First-principles data

tetragonal rutile tin dioxide | DFT-LDA | unit-cell volume (6 atoms): 73.14 Å³
AgInAs2Se6 in P-31c, trigonal | r2SCAN+rVV10 | unit-cell volume (20 atoms): 510.6 Å³